Computed values

compound  symmetry  case  theory  remark  result
Nb5Ag  Cmmm  -  r²SCAN  -  width of hyperbolic range 0.00 eV; mean interband ε2 from 800 to 2500 nm 62
AgIn5Se4S4  P-42m  -  r²SCAN and r²SCAN+rVV10  signs depend on the cell's orientation  ions' part of the Pockels coefficient (r41) -1.45 pm/V; ions' part of the Pockels coefficient (r63) -1.41 pm/V
MnNi12Sb3  P4/mmm  -  r²SCAN  -  field gradient Vzz (Mn) 0.88 ×10²¹ V/m²; field gradient's asymmetry (Mn) 0.00; quadrupole coupling size (Mn) 7.05 MHz; highest NQR line (Mn) 2.11 MHz
CuPdSi2O6  Pmna  -  r²SCAN+U+rVV10  -  magnetic moment 0.00 μB per atom
ordered AgCd0.5Zn1.5GaS4  P1  P = 2 GPa  PBEsol  -  volume 20.2 Å³ per atom
Na2SrPbBr6  R3  -  r²SCAN+rVV10  -  hole mass (in the ab plane) 3.2 m_e; hole mass (along c) 5.0 m_e
SrGa2As2  R-3m  -  RPA@r²SCAN  -  formation energy -0.75 eV per atom
LaCuZn2  Cmcm  -  r²SCAN  -  elastic constant (C11) 119 GPa; elastic constant (C12) 60.4 GPa; elastic constant (C13) 67.8 GPa; elastic constant (C22) 105 GPa; elastic constant (C23) 46.0 GPa; elastic constant (C33) 99.6 GPa